Ag$_2$ZnI$_4$ [I$\bar{4}$2m]
functional: r2SCAN shifted to the HSE06 gap + spin-orbit coupling
direct absorption onset at α = 1 μm⁻¹: 3.01 eV
calculated excess of the optical onset over the energy gap: 0.08 eV
direct absorption onset at α = 10 μm⁻¹: 4.08 eV
direct-transition absorption coefficient α(589 nm): 0.00 per μm
ideal solar cell efficiency η (thickness L = 0.5 μm, direct absorption): 4.5 %

Bi6WO12 [R-3]
functional: r2SCAN shifted to the HSE06 gap + spin-orbit coupling
direct absorption onset at α = 1 μm⁻¹: 3.32 eV
calculated excess of the optical onset over the energy gap: 0.43 eV
direct absorption onset at α = 10 μm⁻¹: 3.53 eV
direct-transition absorption coefficient α(589 nm): 0.00 per μm
ideal solar cell efficiency η (thickness L = 0.5 μm, direct absorption): 1.9 %

K$_2$CN$_2$ [C2/m]
functional: r2SCAN shifted to the HSE06 gap
direct absorption onset at α = 1 μm⁻¹: 5.12 eV
calculated excess of the optical onset over the energy gap: 0.51 eV
direct absorption onset at α = 10 μm⁻¹: 5.77 eV
direct-transition absorption coefficient α(589 nm): 0.00 per μm
ideal solar cell efficiency η (thickness L = 0.5 μm, direct absorption): 0.0 %

NaCd$_2$PuO$_6$ [R3]
functional: r2SCAN shifted to the HSE06 gap
direct absorption onset at α = 1 μm⁻¹: 3.01 eV
calculated excess of the optical onset over the energy gap: 0.16 eV
direct absorption onset at α = 10 μm⁻¹: 3.21 eV
direct-transition absorption coefficient α(589 nm): 0.00 per μm
ideal solar cell efficiency η (thickness L = 0.5 μm, direct absorption): 4.2 %

Na$_3$Ce$_3$ThS$_8$ [R$\bar{3}$m]
functional: r2SCAN+rVV10 shifted to the HSE06 gap
direct absorption onset at α = 1 μm⁻¹: 3.06 eV
calculated excess of the optical onset over the energy gap: 0.04 eV
direct absorption onset at α = 10 μm⁻¹: 5.30 eV
direct-transition absorption coefficient α(589 nm): 0.00 per μm
ideal solar cell efficiency η (thickness L = 0.5 μm, direct absorption): 3.4 %

MgSnF$_4$ [Cmc2$_1$]
functional: r2SCAN shifted to the HSE06 gap
direct absorption onset at α = 1 μm⁻¹: 5.84 eV
calculated excess of the optical onset over the energy gap: 0.21 eV
direct absorption onset at α = 10 μm⁻¹: 5.96 eV
direct-transition absorption coefficient α(589 nm): 0.00 per μm
ideal solar cell efficiency η (thickness L = 0.5 μm, direct absorption): 0.0 %

C$_{18}$H$_{10}$N$_4$ [C2/c]
functional: r2SCAN+rVV10 shifted to the HSE06 gap
direct absorption onset at α = 1 μm⁻¹: 4.05 eV
calculated excess of the optical onset over the energy gap: 0.13 eV
direct absorption onset at α = 10 μm⁻¹: 4.23 eV
direct-transition absorption coefficient α(589 nm): 0.00 per μm
ideal solar cell efficiency η (thickness L = 0.5 μm, direct absorption): 0.0 %

Fe$_3$Al$_5$O$_{12}$ [C2/m]
functional: r2SCAN+U shifted to the HSE06 gap
direct absorption onset at α = 1 μm⁻¹: 3.68 eV
calculated excess of the optical onset over the energy gap: 0.02 eV
direct absorption onset at α = 10 μm⁻¹: 4.51 eV
direct-transition absorption coefficient α(589 nm): 0.00 per μm
ideal solar cell efficiency η (thickness L = 0.5 μm, direct absorption): 0.5 %

PbUO$_4$ [Pbcm]
functional: r2SCAN shifted to the HSE06 gap
direct absorption onset at α = 1 μm⁻¹: 3.82 eV
calculated excess of the optical onset over the energy gap: 0.68 eV
direct absorption onset at α = 10 μm⁻¹: 4.33 eV
direct-transition absorption coefficient α(589 nm): 0.00 per μm
ideal solar cell efficiency η (thickness L = 0.5 μm, direct absorption): 0.8 %

In$_2$HfF$_{11}$ [Ibam]
functional: r2SCAN shifted to the HSE06 gap
direct absorption onset at α = 1 μm⁻¹: 3.10 eV
calculated excess of the optical onset over the energy gap: 0.11 eV
direct absorption onset at α = 10 μm⁻¹: 3.34 eV
direct-transition absorption coefficient α(589 nm): 0.00 per μm
ideal solar cell efficiency η (thickness L = 0.5 μm, direct absorption): 3.2 %

C$_{12}$H$_9$Cl$_2$N$_5$OZn$_2$ [C2/c]
functional: r2SCAN+rVV10 shifted to the HSE06 gap
direct absorption onset at α = 1 μm⁻¹: 4.29 eV
calculated excess of the optical onset over the energy gap: 0.07 eV
direct absorption onset at α = 10 μm⁻¹: 4.67 eV
direct-transition absorption coefficient α(589 nm): 0.00 per μm
ideal solar cell efficiency η (thickness L = 0.5 μm, direct absorption): 0.0 %

TlPb$_2$Br$_5$ [I4/mcm]
functional: r2SCAN shifted to the HSE06 gap + spin-orbit coupling
direct absorption onset at α = 1 μm⁻¹: 3.19 eV
calculated excess of the optical onset over the energy gap: 0.08 eV
direct absorption onset at α = 10 μm⁻¹: 3.32 eV
direct-transition absorption coefficient α(589 nm): 0.00 per μm
ideal solar cell efficiency η (thickness L = 0.5 μm, direct absorption): 2.8 %

Na$_2$Te$_2$O$_5$ [C2/c]
functional: r2SCAN shifted to the HSE06 gap
direct absorption onset at α = 1 μm⁻¹: 4.16 eV
calculated excess of the optical onset over the energy gap: 0.07 eV
direct absorption onset at α = 10 μm⁻¹: 4.58 eV
direct-transition absorption coefficient α(589 nm): 0.00 per μm
ideal solar cell efficiency η (thickness L = 0.5 μm, direct absorption): 0.0 %

Cs$_2$BeH$_4$ [Pnma]
functional: r2SCAN shifted to the HSE06 gap
direct absorption onset at α = 1 μm⁻¹: 5.39 eV
calculated excess of the optical onset over the energy gap: 0.01 eV
direct absorption onset at α = 10 μm⁻¹: 5.63 eV
direct-transition absorption coefficient α(589 nm): 0.00 per μm
ideal solar cell efficiency η (thickness L = 0.5 μm, direct absorption): 0.0 %

Al$_3$(PO$_4$)$_2$F$_3$·7H$_2$O [P$\bar{1}$]
functional: r2SCAN+rVV10 shifted to the HSE06 gap
direct absorption onset at α = 1 μm⁻¹: 8.37 eV
calculated excess of the optical onset over the energy gap: 1.09 eV
direct absorption onset at α = 10 μm⁻¹: 9.18 eV
direct-transition absorption coefficient α(589 nm): 0.00 per μm
ideal solar cell efficiency η (thickness L = 0.5 μm, direct absorption): 0.0 %

Bi$_6$Ti$_3$MoO$_{18}$ [P1]
functional: r2SCAN shifted to the HSE06 gap
direct absorption onset at α = 1 μm⁻¹: 3.38 eV
calculated excess of the optical onset over the energy gap: 0.16 eV
direct absorption onset at α = 10 μm⁻¹: 3.95 eV
direct-transition absorption coefficient α(589 nm): 0.00 per μm
ideal solar cell efficiency η (thickness L = 0.5 μm, direct absorption): 1.6 %